DFT results

formula; space group; case; method; result
tetragonal Ag2Cu3Zn intermetallic; P4/mmm; -; WC; density of states within about 0.2 eV of the Fermi energy 0.296 states/eV per atom
TaCuAl4; P4/mmm; -; DFT (LDA); density of states within about 0.2 eV of the Fermi energy 0.510 states/eV per atom
Y2Sc2O; P4/mmm; at 8 GPa; DFT-HSE06; density of states within about 0.2 eV of the Fermi energy 0.579 states/eV per atom
trigonal lanthanum iridium cobalt oxide (LaIrCoO6); P312; -; LDA+SOC; "density of states within about 0.2 eV of the Fermi energy 0.714 states/eV per atom; maximum site-projected spin moment 0.360 μ_B; max. abs. orbital moment on a single atom 0.076 μ_B"
tetragonal BaZrCu intermetallic; P4/nmm; -; DFT-PBEsol; "density of states within about 0.2 eV of the Fermi energy 1.187 states/eV per atom; Hill-averaged shear modulus GH 17.59 GPa; VRH-averaged elastic modulus E 45.97 GPa; C11 71.93 GPa; C12 21.97 GPa; C13 28.58 GPa"
tetragonal Co2PtNi2 intermetallic; I4/mmm; (1 1 0) surface, 7.3 Å thick layer; r2SCAN+rVV10; "density of states within about 0.2 eV of the Fermi energy 1.072 states/eV per atom; DOS spin polarization near EF -68.84 %; maximum site-projected spin moment 2.103 μ_B"
monoclinic InSn3Bi intermetallic; P21/m; (0 1 0) surface, 6.0 Å thick layer; DFT-HSE06; density of states within about 0.2 eV of the Fermi energy 0.361 states/eV per atom
trigonal HfSe2SnTe2; P-3m1; -1.2% [0001] uniaxial strain; DFT-r2SCAN; density of states within about 0.2 eV of the Fermi energy 0.134 states/eV per atom
rhombohedral indium gold antimonide (InAu2Sb); R-3m; +1.6% [1-100] uniaxial strain; DFT-PBEsol; "density of states within about 0.2 eV of the Fermi energy 0.436 states/eV per atom; average band velocity magnitude at EF 11.04 10⁵ m/s; E_strain 0.569 meV/atom; applied uniaxial stress (σ > 0 for tension) 0.437 GPa"
rhombohedral tantalum tungsten nitride (TaW2N3); R32; -; optB88-vdW; density of states within about 0.2 eV of the Fermi energy 0.474 states/eV per atom
orthorhombic W2RuPt intermetallic; Pmmm; -; r2SCAN-L; "density of states within about 0.2 eV of the Fermi energy 0.567 states/eV per atom; average band velocity magnitude at EF 5.066 10⁵ m/s"
orthorhombic Ba2MgAu intermetallic; Amm2; -; WC; "density of states within about 0.2 eV of the Fermi energy 0.760 states/eV per atom; average band velocity magnitude at EF 3.500 10⁵ m/s"